DFT results

MnPuCl5 (C2/c) was studied in HSE, where its maximum absolute local magnetic moment on Pu (atomic-sphere integration) equals 4.73 Bohr magnetons and its maximum absolute local magnetic moment on Mn (atomic-sphere integration) equals 4.36 Bohr magnetons.

UO2(C2O4)·3H2O (P2_1/c) was studied in r2SCAN+rVV10, where its Vzz at the U nucleus equals 106 ×10²¹ V/m² and its electric field gradient asymmetry η at the uranium nucleus equals 0.11.

Within r²SCAN, sodalite-type Sr4Al6WO16 (I-43m) is found to have a shear elastic modulus of 45.3 GPa, a modulus of elasticity in tension of 116 GPa, a lateral contraction ratio ν of 0.28, a mass density of 3.65 g/cm3, a K of 85.8 GPa and a universal anisotropic index of 0.71.

NiAu8 (I4/mmm) was studied in PET-OMat-S (machine-learned potential), where its bulk elastic modulus equals 139 GPa.

F-43m GaN(100) on F-43m BP(100), fit 2 was studied in HSE, where its valence band offset of the film with respect to the substrate equals -2.11 eV.

Within G0W0 from r2SCAN, with the vacuum from r2SCAN, BST50 (100) (Fm-3m) (remark: from the mean of two faces 3.5 eV apart; the crystal distorts in a learned potential) is found to have a surface quasiparticle ionisation energy (IE) from G_0W_0 of 5.83 eV and an E_vac − E_CBM (G_0W_0) of 2.41 eV.

Within r²SCAN, Al3Sn(BO3)4 (R32) is found to have an E_hull of 56 meV/atom, a cohesive energy of 6.34 eV per atom, a mass density of 4.02 g/cm3 and an E_form (SOC) of -2.697 eV per atom.

Within r²SCAN, YMg4Ag2 (Cmmm) is found to have a resistivity × MFP, worst axis of 13.5 ×10⁻¹⁶ Ω m².

Within DD-RSH-CAM, Si_Sb in lithium hexafluoroantimonate(V) (R-3) is found to have a transition level ε(+1/0) measured from the VBM of 5.35 eV, a transition level ε(+1/0) measured down from the CBM of 7.29 eV, a transition level ε(0/−1) measured from the VBM of 5.59 eV and a transition level ε(0/−1) measured down from the CBM of 7.05 eV.

Within r²SCAN, Lu3Ni6Al2 (Im-3m) is found to have a r2SCAN electron-phonon resistivity at 300 K in the lowest-resistivity direction of 41.81 uOhm cm.

Within r²SCAN, La3Fe2Ge7 (Cmmm) is found to have a mean La Bader volume of 21.6 Å^3, a mean Fe Bader volume of 14.1 Å^3 and a mean Ge Bader volume of 22.1 Å^3.

Within optB88-vdW, Te_i^0 in MgMnTeO6 (P312) (27-atom simulation cell, with respect to the elemental phases) (remark: not the ground state; doubtful: it includes the strain energy of another functional's geometry) is found to have a defect formation energy of 3.90 eV.